Simulation summary

Na4Si3Ge in Pmm2, +1% biaxial strain in the (010) plane by GGA-PBEsol => density of states within about 0.2 eV of the Fermi level 0.270 states/eV per atom, energy relative to the unstrained cell 1.268 meV/atom, mean in-plane stress, positive in tension 0.803 GPa
Ca6HfO8 in Fm-3m, no. 225 by HSE => calculated least direct gap 5.85 eV
Nd2CoMnO6 in P21/c by r²SCAN+U => highest phonon frequency 656 cm-1, highest longitudinal phonon frequency at gamma 629 cm-1, mean phonon frequency 332 cm-1, Debye temperature of the mean phonon frequency 637 K, widest phonon gap 8 cm-1, zero point energy 61.8 meV/atom
hexagonal CsCdBr3, lithium-for-cadmium substitution by r²SCAN+rVV10 with HSE06 band edges (remark: further charges may be stable) => unpaired electrons (charge 0) 1, unpaired electrons (charge -1) 0.00
C4H7InO5 (010) surface in Cmcm, no. 63, terminated by 2 H (out of C2H2) over 2 C (out of C2H2), 4 H, H, 2 C, 4 O, O, 2 H (out of C2H2), 2 In, 2 C (out of C2H2) and 4 H by r²SCAN+rVV10 => outer atoms move out from slab middle (H) 0.13 Å
La4PAsSb2 in P2/m, +1% uniaxial strain along [001] by GGA-PBEsol => lowest optical phonon at the zone centre (negative if imaginary) 68.23 cm⁻¹
beta-SnB4O7, boron vacancy, Wyckoff 4b, (x, y, z) = (0.25, 0.82, 0.91) by r²SCAN with HSE06 band edges (remark: further charges may be stable) => transition level above valence band (0/-1) 0.67 eV, transition level below conduction band (0/-1) 4.12 eV, transition level above valence band (-1/-2) 1.03 eV, transition level below conduction band (-1/-2) 3.77 eV, transition level above valence band (-2/-3) 1.36 eV, transition level below conduction band (-2/-3) 3.43 eV
C32H28F6N8O4Zn in P-1, no. 2 by r²SCAN+rVV10 => elastic constant (C11) 16.7 GPa, elastic constant (C12) 11.5 GPa, elastic constant (C13) 11.5 GPa, elastic constant (C22) 24.1 GPa, elastic constant (C23) 14.4 GPa, elastic constant (C33) 33.1 GPa
Y2PdPt4Al3 in P-4m2, no. 115 by r²SCAN => states at the Fermi level per eV per atom of its element (Y 4d) 0.52, states at the Fermi level per eV per atom of its element (Pd 4d) 0.22, states at the Fermi level per eV per atom of its element (Pt 5d) 0.16, states at the Fermi level per eV per atom of its element (Al 3p) 0.35
C14H12CoN2O10 in P-1, no. 2 by r²SCAN+rVV10 => electrons per atom (filled shells, N 2p) 3.3, band centre from the valence band top (filled shells, N 2p) -5.45 eV, electrons per atom (filled shells, H 1s) 0.5, band centre from the valence band top (filled shells, H 1s) -7.70 eV, electrons per atom (filled shells, Co 3d) 7.2, band centre from the valence band top (filled shells, Co 3d) -1.84 eV
ordered BeHg0.5Zn0.5Se2 (010) surface in Cm, no. 8, 9.7 Å slab by PBEsol+D3(BJ) => surface ionization energy 5.61 eV
LiSnVCl6 in P-31c, no. 163 by r²SCAN+U shifted to the HSE06 gap => calculated onset above band gap 0.11 eV, onset of direct absorption at 10 per μm 3.62 eV, direct absorption at 589 nm 0.00 per μm, efficiency of an ideal solar cell 0.5 μm thick by direct absorption 12.3 %
Ta4MoS10 in R3m by r²SCAN+D3(BJ) => density of states within about 0.4 eV of the Fermi level 0.497 states/eV per atom
Fe3Co7 in P4/mmm, (105) surface by r²SCAN => surface energy 2.61 J/m2
Ti3VCo4 in P4/mmm by r²SCAN => shear modulus 91.6 GPa, Young's modulus 233 GPa, Poisson ratio 0.27, density 6.87 g/cm³, hydrostatic bulk modulus 172 GPa, universal anisotropy index 0.01
Na2UO4 in Pbam, no. 55 by HSE => calculated least direct gap 3.87 eV